DFT results

| Formula | Symmetry | System | Theory | Shortest La–La distance [Å] |
|---|---|---|---|---|
| Ba7LaBi2Se4 (barium lanthanum bismuth selenide) | No. 1 | pair in the far arrangement | r2SCAN | 5.064 |